Calculated properties

Nb2Mo3N5 in P-6m2
functional: PET-MAD-S 1.6 (machine-learned potential)
lowest optical phonon at the zone centre (negative if imaginary): 78.69 cm⁻¹

Ag₂CuAsTe₄ in I4̄, +2% biaxial strain in the (110) plane
functional: PET-OMAD-S (machine-learned potential)
lowest optical phonon at the zone centre (negative if imaginary): 22.36 cm⁻¹

K₂CdSiTe₄ in I4̄2m, +1.2% shear strain between [110] and [001]
functional: GGA-PBEsol
lowest optical phonon at the zone centre (negative if imaginary): 39.98 cm⁻¹

Cu-Al compound Cu₂Al₃ in P3̄m1, -1% uniaxial strain along [11-20]
functional: r2SCAN meta-GGA
lowest optical phonon at the zone centre (negative if imaginary): 129.5 cm⁻¹

Zr-V-Al compound Zr₂VAl₃ in R3̄m, +2.4% uniaxial strain along [0001]
functional: r2SCAN meta-GGA
lowest optical phonon at the zone centre (negative if imaginary): 142.6 cm⁻¹

MgBi2O6 in P-31m
functional: GGA-PBEsol
lowest optical phonon at the zone centre (negative if imaginary): 47.75 cm⁻¹
mean lattice thermal conductivity at 300 K: 6.007 W/(m K)
lattice thermal conductivity across the c axis at 300 K: 6.766 W/(m K)
lattice thermal conductivity along the c axis at 300 K: 4.488 W/(m K)
mean lattice thermal conductivity at 300 K with a single isotope of each element: 6.019 W/(m K)

zinc-blende ZnSe, -1.5% uniaxial strain along [001]
functional: r2SCAN meta-GGA
lowest optical phonon at the zone centre (negative if imaginary): 204.7 cm⁻¹
mean electronic relative permittivity: 6.406
long-wavelength refractive index (mean over directions): 2.531
experimental value: unstrained ZnSe (F-43m): refractive index 2.66 (at 588 nm); unstrained ZnSe (cubic, F-43m): electronic permittivity 5.9

D022 TaNi3 in I4/mmm, -1.2% biaxial strain in the (001) plane
functional: BEEF-vdW
lowest optical phonon at the zone centre (negative if imaginary): 154.5 cm⁻¹

Rb2CdO2 in I4/mmm
functional: r2SCAN meta-GGA
lowest optical phonon at the zone centre (negative if imaginary): 57.26 cm⁻¹
mean lattice thermal conductivity at 300 K: 2.281 W/(m K)
lattice thermal conductivity across the c axis at 300 K: 1.780 W/(m K)
lattice thermal conductivity along the c axis at 300 K: 3.284 W/(m K)
mean lattice thermal conductivity at 300 K with a single isotope of each element: 2.298 W/(m K)

NbTi₂C₂N in P3m1
functional: GGA-PBEsol
lowest optical phonon at the zone centre (negative if imaginary): 140.0 cm⁻¹
resistivity from phonons at 300 K (in the basal plane): 25.18 μΩ cm
resistivity from phonons at 300 K (along c): 29.82 μΩ cm
electron-phonon coupling constant λ: 0.675
electrons' mean free path at 300 K: 3.972 nm

magnesium cadmium sulfide (MgCd₂S₃) in P3m1, -1% biaxial strain in the (0001) plane
functional: r2SCAN meta-GGA
lowest optical phonon at the zone centre (negative if imaginary): 27.50 cm⁻¹
mean electronic relative permittivity: 4.802
long-wavelength refractive index (mean over directions): 2.191

Mg-Ag-Zn compound MgAgZn₂ in I4/mmm
functional: GGA-PBEsol
lowest optical phonon at the zone centre (negative if imaginary): 117.3 cm⁻¹
resistivity from phonons at 300 K (in the basal plane): 5.758 μΩ cm
resistivity from phonons at 300 K (along c): 10.48 μΩ cm
electron-phonon coupling constant λ: 0.321
electrons' mean free path at 300 K: 16.71 nm

Ti-Zn-In compound Ti₃Zn₂In in Cmmm
functional: MACE-MPA-0 (machine-learned potential)
lowest optical phonon at the zone centre (negative if imaginary): 120.1 cm⁻¹

ordered Ga₀.₅Al₀.₅N in P3m1
functional: GGA-PBEsol
lowest optical phonon at the zone centre (negative if imaginary): 181.2 cm⁻¹
mean lattice thermal conductivity at 300 K: 168.7 W/(m K)
lattice thermal conductivity across the c axis at 300 K: 193.8 W/(m K)
mean lattice thermal conductivity at 300 K with a single isotope of each element: 181.0 W/(m K)

Sc₃As₂S in Immm, at 15 GPa
functional: PET-MAD-S 1.6 (machine-learned potential)
lowest optical phonon at the zone centre (negative if imaginary): 97.07 cm⁻¹

SiCl₃ in R3̄, at 6 GPa
functional: PET-OMAD-S+D3(BJ) (machine-learned potential)
lowest optical phonon at the zone centre (negative if imaginary): 66.32 cm⁻¹